Formula; Symmetry; Functional; Result
Ta2NbRu6Pt3; C2/m; r2SCAN meta-GGA; "volume of the conventional unit cell 354.0 Å³; number of atoms in the cell 24; volume per atom 14.75 Å³"
KTlS; P2_1/m; mBEEF; volume of the conventional unit cell (6 atoms) 197.1 Å³
CaPdSeO6; P312; DFT (PBEsol); "volume of the conventional unit cell 108.2 Å³; number of atoms in the cell 9"
Zr6ScGa2O3; C2/m; r2SCAN+D3(BJ)-ATM; "volume of the conventional unit cell 396.6 Å³; number of atoms in the cell 24"
Zr3TiN4; R-3m; PET-OMat-S (machine-learned potential); "volume of the conventional unit cell (hexagonal axes) 276.5 Å³; number of formula units Z 3; volume per atom 11.52 Å³"
Fe12SiB5; Immm; r2SCAN meta-GGA; "volume of the conventional unit cell 347.8 Å³; number of atoms in the cell 36; volume per atom 9.660 Å³"
As2PTe3; P-3m1; DFT-LDA; "volume of the conventional unit cell 298.2 Å³; number of formula units Z 2"
TmFeO3; Pnma; HSEsol; "volume of the conventional unit cell 212.6 Å³; number of atoms in the cell 20"
CdAl2As2Te; Cmc2_1; r2SCAN meta-GGA; "volume of the conventional unit cell 634.1 Å³; number of formula units Z 4"
Mg2ZrO4; Imma; r2SCAN meta-GGA; volume of the conventional unit cell (28 atoms) 331.3 Å³
ScHfRuCu; F-43m; HSE06 hybrid DFT; "volume of the conventional unit cell 269.0 Å³; number of formula units Z 4; volume per atom 16.82 Å³"
NiCrO4·H2O; C2/c; r2SCAN+U; "volume of the conventional unit cell 378.7 Å³; number of formula units Z 4"
YCo2SiAs; Fmm2; DFT (PBEsol); volume of the conventional unit cell (Z = 4) 292.6 Å³
In2PtAg; P4/mmm; DFT (PBEsol); "volume of the conventional unit cell 73.84 Å³; number of atoms in the cell 4"
ZrCo2Al; Pm-3m; MACE-MPA-0 (machine-learned potential); "volume of the conventional unit cell 223.2 Å³; number of atoms in the cell 16; volume per atom 13.95 Å³"
Mg2GeSiN4; I-4; optB88-vdW; "volume of the conventional unit cell 184.7 Å³; number of formula units Z 2"